First-principles data

A neutral Nb-site vacancy (V_Nb) (site 2 of 2) in Ti2Nb3CN4 [P-6m2] (40-atom cell, from the pure elements) was studied in PET-OMAD-S (machine-learned potential), where its formation energy E_f equals 3.6 eV.

A neutral O-site vacancy (V_O) in CaLaMnNbO6 [Pc] (O-rich) was studied in r2SCAN, where its formation energy E_f equals 6.3 eV.

Within PET-OMAD-S (machine-learned potential), a neutral Al-site vacancy (V_Al) (site 3 of 3) in SrAl12 [I4/mmm] (52-atom cell, Al-rich) is found to have a formation energy E_f of 0.6 eV.

A neutral Zn vacancy in Zn3P2S8 [P-4n2] (site 4h at 0 0.5 0.02, Zn-rich) was studied in r2SCAN, where its formation energy E_f equals 3.4 eV.